First-principles data

Compound; Space group; Functional; Spin-only magnetisation [T]
hexagonal Ti₂Co₃Si; P6₃/mmc; r2SCAN + SOC; 0.05
Ra2CrH6; Fm-3m; r2SCAN + SOC; 0.25
orthorhombic Mn₅Co₆As; Immm; r2SCAN + SOC; 1.85
orthorhombic CoNi₅; Cmmm; r2SCAN + SOC; 1.05